r2SCAN+U+rVV10 run on Rb2LiCrI6 (C2/m) finished: maximum phonon wavenumber = 291 1/cm, zone-center wavenumber νLO of the highest longitudinal mode = 291 1/cm, mean phonon frequency = 95 1/cm, Debye temperature θD from the average phonon frequency = 182 K, largest gap in the phonon spectrum = 48 1/cm, ZPE = 17.7 meV atom⁻¹